DFT results

Ga$_{2}$Mg$_{4}$Sr (001) (Cmmm) (outermost layer Mg$_{2}$Ga$_{2}$, subsurface SrMg$_{2}$) was studied in r²SCAN, where its work function equals 4.24 eV.
NiCo$_{2}$Fe$_{3}$ (110) (P4mm) (3.5 Å thick) was studied in GGA-PBEsol, where its work function equals 4.70 eV.
Within r2SCAN+rVV10, the (001) surface of In4Bi3 (Cmcm) is found to have a work function of 4.28 eV.
ordered Zr$_{0.5}$Ti$_{0.5}$Si$_{2}$ (010) (P$\bar{1}$) (5.0 Å thick) was studied in WC, where its work function equals 4.00 eV.